Calculations on a (001) slab of tetragonal Dy$_3$U$_2$Ru$_4$ (I4/mmm) with r2SCAN yield a γ$_{surf}$ of 1.34 J/m^2.

Calculations on a (11-2) slab of monoclinic InZrF$_7$ (P2$_1$/c) with r2SCAN yield a γ$_{surf}$ of 0.57 J/m^2.

With r2SCAN, we obtain for the (001) surface of stannite-type CoCu2S4Si (terminated by a half-occupied layer of Cu over 2 S) a γ$_{surf}$ of 0.54 J/m^2.

With r2SCAN, we obtain for a (0001) slab of trigonal Li$_5$B$_4$ (P-3m1) a γ$_{surf}$ of 0.19 J/m^2.

With r2SCAN, we obtain for a (110) slab of orthorhombic HfZrC (Imma) a γ$_{surf}$ of 1.93 J/m^2.

With r2SCAN, we obtain for the (100) surface of Cu8Mg4Ge4PTe15 (Cm) a γ$_{surf}$ of 0.42 J/m^2.

Calculations on the (21-34) surface of Ti8O13 (R-3) with r2SCAN yield a γ$_{surf}$ of 0.87 J/m^2.

With r2SCAN, we obtain for a (010) slab of orthorhombic HfTi$_2$Cr$_3$Ge$_3$ (Pnma) a γ$_{surf}$ of 1.89 J/m^2.